{"formula": "KAgBr2", "sg": "P4/mmm", "xc": "PBEsol", "remark": "doubtful: the cell and its end members may not have kept one structure", "AgBr–KBr mixing energy (Fm-3m endmembers as reference) [meV per atom]": 105.1}
{"formula": "Y2GeCl2", "sg": "R-3m", "xc": "r2SCAN+rVV10", "mass density [g/cc]": 4.06, "energy relative to competing phases [meV per atom]": -39, "cohesive energy of the solid [eV atom⁻¹]": 5.03}
{"formula": "KSbS2", "sg": "C2/c", "xc": "PBE", "electron effective mass in the lightest direction [mₑ]": 0.44, "maximum directional electron effective mass [mₑ]": 4.08, "electron density-of-states effective mass [mₑ]": 1.50, "vertical energy gap from the conduction band edge to the next band up [eV]": 0.11, "minimum CB to CB+1 separation ΔE_min around the CBM [eV]": 0.00, "m_h* along the lightest direction [mₑ]": 1.04}
{"formula": "LaGdO2Se", "sg": "P3m1", "xc": "HSE06", "net spin moment [μB per atom]": 1.4}
{"formula": "WS2 containing 10^19 Ta atoms/cm³, grown at 900 °C and anion richness 0 (0 = anion-poor, 1 = anion-rich)", "xc": "VASP (PBEsol with hybrid band edges)", "log10 p (cm^-3)": 17.64, "chemical potential excess over saturation [eV]": -0.799}
{"formula": "ZrMnAl", "sg": "Amm2", "xc": "r2SCAN", "cell volume per atom [Å³ per atom]": 17}
{"formula": "strontium metaphosphate", "sg": "C2", "xc": "r2SCAN", "mass density [g/cc]": 3.20, "energy relative to competing phases [meV per atom]": 45, "cohesive energy of the solid [eV atom⁻¹]": 5.54, "observed": "SrP2O6 (amorphous): density = 3.2 g/cm³"}
{"formula": "LuAcCd2", "sg": "Fm-3m", "xc": "PBE", "ΔE_f [eV atom⁻¹]": -0.2}